With r2SCAN meta-GGA, we obtain for tetragonal La2RhPd3Si4 (space group P-4m2) a CIELAB lightness L* of 74, an a* (CIELAB colour) of 5, a b* of 1 and a chroma C* of 5.
Calculations on Ba2IrAuN (space group P4/mmm) with r2SCAN+rVV10 yield a CIELAB lightness L* of 72, an a* (CIELAB colour) of -3, a b* of 7 and a chroma C* of 7.
With r2SCAN+U, we obtain for rhombohedral NiAuO2 (space group R-3m) a CIELAB lightness L* of 45, an a* (CIELAB colour) of -1, a b* of -14 and a chroma C* of 14.
With r2SCAN meta-GGA, we obtain for Ca3Zn4Al7 (space group C2/m) a CIELAB lightness L* of 83, an a* (CIELAB colour) of 1, a b* of -2 and a chroma C* of 2.
Calculations on tetragonal Ba2Pt4SnAs3 (space group P-4m2) with r2SCAN meta-GGA yield a CIELAB lightness L* of 74, an a* (CIELAB colour) of -1, a b* of 11 and a chroma C* of 11.
Calculations on hexagonal Mg2RhSi3 (space group P63/mmc) with r2SCAN meta-GGA yield a CIELAB lightness L* of 82, an a* (CIELAB colour) of -5, a b* of -2 and a chroma C* of 5.
Calculations on hexagonal La3IrAl3Si2 (space group P-62m) with r2SCAN meta-GGA yield a CIELAB lightness L* of 77, an a* (CIELAB colour) of -2, a b* of -1 and a chroma C* of 2.
Calculations on Mn2FeAl3 (space group P4/mmm) with r2SCAN meta-GGA yield a CIELAB lightness L* of 79, an a* (CIELAB colour) of 0.00, a b* of 6 and a chroma C* of 6.
Calculations on tetragonal CaZrP (space group P4/nmm) with r2SCAN meta-GGA yield a CIELAB lightness L* of 64, an a* (CIELAB colour) of 4, a b* of -1 and a chroma C* of 4.
With r2SCAN+rVV10, we obtain for trigonal HfPoS (space group P3m1) a CIELAB lightness L* of 63, an a* (CIELAB colour) of 11, a b* of 4 and a chroma C* of 12.
With r2SCAN meta-GGA, we obtain for hexagonal UIr3B2 (space group P6/mmm) a CIELAB lightness L* of 80, an a* (CIELAB colour) of 1, a b* of 2 and a chroma C* of 2.
Calculations on rhombohedral ScZrMnNi3 (space group R3m) with r2SCAN meta-GGA yield a CIELAB lightness L* of 80, an a* (CIELAB colour) of -1, a b* of 3 and a chroma C* of 3.